Simulation summary

Calculations on the palladium lead antimonide Pd₂PbSb (space group P6̄m2) with DFT (r2SCAN) yield a total spin moment per formula unit of 0.00 μB.
Calculations on Ti8Si (space group C2/m) with DFT (PBEsol) yield a total spin moment per formula unit of 0.00 μB.
Calculations on gamma-silicon nitride (space group Fd3̄m) with hybrid DFT (HSE06) yield a total spin moment per formula unit of 0.00 μB.
With DFT (r2SCAN), we obtain for the hafnium molybdenum nitride Hf₄MoN₄ (space group I4/m) a total spin moment per formula unit of 0.00 μB.
With DFT (PBEsol), we obtain for the Mn-Fe-Pt compound Mn₃FePt₄ (space group P2/m) (remark: another spin order may be lower) a total spin moment per formula unit of 15.32 μB.
Calculations on the Pt-Cd compound PtCd₄ (space group Im3̄m) with DFT (r2SCAN) yield a total spin moment per formula unit of 0.00 μB.
With DFT (r2SCAN), we obtain for the Pa-Al compound PaAl₃ (space group P6₃/mmc) a total spin moment per formula unit of 0.00 μB.
With DFT (LDA), we obtain for the barium calcium ruthenium oxide BaCaRu₂O₆ (space group Imm2) (remark: another spin order may be lower) a total spin moment per formula unit of 2.65 μB.
Calculations on K4TiWP4 (space group I222) with r²SCAN+rVV10 (remark: the magnetic order is undecided) yield a total spin moment per formula unit of 0.00 μB.
With SOGGA, we obtain for Sr4TiCoO8 (space group Cmmm) (remark: other calculations of this phase find no net moment) a total spin moment per formula unit of 1.00 μB.
Calculations on Rb₂Mg₂Si₂O₇ (space group P3̄1m) with DFT (r2SCAN) yield a total spin moment per formula unit of 0.00 μB.
Calculations on Sc3SiN (space group P4/mbm) with DFT (r2SCAN) yield a total spin moment per formula unit of 0.73 μB.
With DFT (PBE), we obtain for Na3AuS2 (space group R-3c) a total spin moment per formula unit of 0.00 μB.
With r²SCAN+rVV10, we obtain for the francium iridium fluoride FrIrF₆ (space group R3̄) (remark: another spin order may be lower) a total spin moment per formula unit of 2.0 μB.
Calculations on the barium lanthanum hafnium nitride BaLaHf₂N₄ (space group P4mm) with DFT (r2SCAN) yield a total spin moment per formula unit of 0.00 μB.
With hybrid DFT (HSE06), we obtain for La2AcMnPO3Te (space group P4/nmm) a total spin moment per formula unit of 0.00 μB.